- zinc-blende Sn$_{0.5}$Ge$_{0.5}$: GFN1-xTB (tight binding) conventional cell volume (8 atoms) 226.2 Å³
- diamond-cubic Ge (Fd$\bar{3}$m): LDA conventional cell volume (8 atoms) 174.8 Å³, volume per atom 21.85 Å³
- CuGaOTe (P3m1): PBEsol conventional cell volume 72.56 Å³, number of formula units Z 1, volume per atom 18.14 Å³
- In3AlN2SbP (Cm): PBEsol conventional cell volume (Z = 2) 327.8 Å³
- CTa (Cmcm): PBEsol conventional cell volume 95.61 Å³, number of atoms in the cell 8
- In$_2$P$_2$Sr (C2/m): r2SCAN conventional cell volume (10 atoms) 264.6 Å³
- Br$_8$CaRb$_6$ (R$\bar{3}$): r2SCAN+rVV10 conventional cell volume (hexagonal axes) 1679 Å³, number of atoms in the cell 45, volume per atom 37.31 Å³
- Ga4Al2Te3S3 (Cm): r2SCAN+rVV10 conventional cell volume (24 atoms) 621.1 Å³
- B$_2$C$_2$Sc (P4/mbm): PET-OMAD-S (machine-learned potential) conventional cell volume 88.73 Å³, number of atoms in the cell 10
- CsH$_3$Sn (R3m): r2SCAN+rVV10 conventional cell volume (hexagonal axes) 323.9 Å³, number of formula units Z 3
- Li3Ag2Cu (Amm2): r2SCAN conventional cell volume 182.3 Å³, number of formula units Z 2, volume per atom 15.19 Å³
- ordered Cd$_{0.5}$Zn$_{0.5}$Se (P$\bar{4}$m2): PET-MAD-S 1.6 (machine-learned potential) conventional cell volume (4 atoms) 102.5 Å³, volume per atom 25.62 Å³
- AlN$_3$Sc$_2$ (I4/mmm): r2SCAN conventional cell volume 126.1 Å³, number of formula units Z 2
- InY$_2$Zn$_3$ (Fmmm): r2SCAN conventional cell volume 1026 Å³, number of atoms in the cell 48
- As$_2$BaCa$_8$P$_4$ (P1): MACE-MPA-0 (machine-learned potential) conventional cell volume (15 atoms) 430.9 Å³
- Bi$_2$SrTh (R$\bar{3}$m): r2SCAN+rVV10 conventional cell volume (hexagonal axes, 12 atoms) 438.4 Å³
- BeO (F$\bar{4}$3m): Tersoff (force field) conventional cell volume 59.32 Å³, number of atoms in the cell 8
- CoAu2Pd (P4/mmm): MACE-MPA-0 (machine-learned potential) conventional cell volume 62.72 Å³, number of formula units Z 1, volume per atom 15.68 Å³
- BaO$_6$ThTi$_2$ (Pmc2$_1$): r2SCAN+U conventional cell volume 259.6 Å³, number of atoms in the cell 20
- HgSnBi2 (Fm-3m): r2SCAN conventional cell volume (Z = 4) 462.0 Å³
- PRu$_2$ (Pnma): r2SCAN conventional cell volume 157.7 Å³, number of atoms in the cell 12, volume per atom 13.14 Å³
- ordered Hg$_{0.25}$Zn$_{0.75}$S (Pmn2$_1$): r2SCANh conventional cell volume (16 atoms) 335.5 Å³
- LaO$_4$Ta (C2/c): PBE conventional cell volume (Z = 4) 338.4 Å³, volume per atom 14.10 Å³
- Al$_2$PtRu (Cmcm): PBEsol conventional cell volume (Z = 4) 216.2 Å³
- SSe$_2$TeW$_2$ (Cm): r2SCAN+D3(BJ) conventional cell volume 254.8 Å³, number of formula units Z 2
- In2GaAlN4 (I-4): PBEsol conventional cell volume 207.8 Å³, number of atoms in the cell 16
- Au2AgGa (P4/mmm): r2SCAN conventional cell volume (4 atoms) 69.50 Å³
- P$_2$PdRb$_2$ (Cmcm): r2SCAN+rVV10 conventional cell volume (20 atoms) 562.2 Å³
- BiInSe$_2$Te (R3m): HSE06+D3 conventional cell volume (hexagonal axes) 404.4 Å³, number of atoms in the cell 15
- m-Li$_2$O$_3$Zr: rev-vdW-DF2 conventional cell volume 243.6 Å³, number of atoms in the cell 24
- Sr2MgMoO6 (P-1): r2SCAN conventional cell volume (Z = 1) 123.0 Å³
- AlN$_8$Ti$_7$ (Fm$\bar{3}$m): r2SCAN conventional cell volume (64 atoms) 598.4 Å³